{"compound": "AgTeSe2", "space_group": "I4mm, No. 107", "method": "r2SCAN", "hyperbolic spectral bandwidth Δ(ħω) [eV]": 1.16, "average interband ε₂ between 800 and 2500 nm": 32}
{"compound": "La3AgAl", "space_group": "C2/m, No. 12", "method": "r2SCAN", "bare plasma frequency ωpl [eV]": 2.26, "rms Fermi velocity ⟨v_F²⟩^(1/2) [×10⁵ m/s]": 2.54, "ρλ [×10⁻¹⁶ Ω m²]": 26.3, "smallest intraband plasma frequency [eV]": 2.01, "largest principal value of ωp [eV]": 2.44, "ρ × λ (best axis) [×10⁻¹⁶ Ω m²]": 23.6}
{"compound": "TaNb2Hg6In3", "space_group": "Cmmm, No. 65", "method": "HISS", "theoretical energy band gap [eV]": 0.00}
{"compound": "cubic LaBi(100)/cubic ScPtSb(110) stack", "method": "r2SCAN+rVV10", "shortest interfacial contact distance [Å]": 2.93, "interface dipole [eV]": -0.343}
{"compound": "Sn2GeSi", "space_group": "R3m", "method": "r2SCAN+rVV10", "density of states within about 0.2 eV of the Fermi energy [states/eV per atom]": 0.080}
{"compound": "Ti3Mo5", "space_group": "Cmmm, No. 65", "method": "PBEsol", "Debye temperature ΘD from the average sound velocity [K]": 301.1}
{"compound": "KC3O5N4H", "space_group": "P-1, No. 2", "method": "r2SCAN", "√⟨u²⟩ per Cartesian component for K at 298 K [Å]": 0.169, "√⟨u²⟩ per Cartesian component for C at 298 K [Å]": 0.168, "√⟨u²⟩ per Cartesian component for O at 298 K [Å]": 0.192, "√⟨u²⟩ per Cartesian component for N at 298 K [Å]": 0.176, "√⟨u²⟩ per Cartesian component for H at 298 K [Å]": 0.268}
{"compound": "Ce2Pt4BeSi3", "space_group": "P-4m2, No. 115", "method": "r2SCAN", "DOS at EF with SOC [per eV per atom]": 0.74}
{"compound": "Ta6MnSn2", "space_group": "P-62m, No. 189", "method": "r2SCAN", "zz component of the Mn electric-field-gradient tensor in its principal axis system [×10²¹ V/m²]": 4.68, "asymmetry parameter of the electric field gradient at Mn": 0.00, "magnitude of e²qQ/h at the Mn site [MHz]": 37.3, "position of the highest-frequency peak in the manganese NQR spectrum [MHz]": 11.2, "zz component of the Sn electric-field-gradient tensor in its principal axis system [×10²¹ V/m²]": 10.1, "asymmetry parameter of the electric field gradient at Sn": 0.00}
{"compound": "Sm2Ti2O7", "space_group": "Fd-3m, No. 227", "method": "r2SCAN", "ε_elec from r2SCAN": 5.50}
{"compound": "amorphous In88W12 oxide", "method": "r2SCAN+rVV10", "remark": "a learned potential made the glass", "site-averaged In Born charge [e]": 3.33, "site-averaged O Born charge [e]": -2.15, "site-averaged W Born charge [e]": 5.52}
{"compound": "Sc2Cu3Si", "space_group": "P63/mmc, No. 194", "method": "r2SCAN", "reflectivity (450 nm) [%]": 53, "reflectivity (550 nm) [%]": 51, "reflectivity (633 nm) [%]": 55, "reflectivity (650 nm) [%]": 54}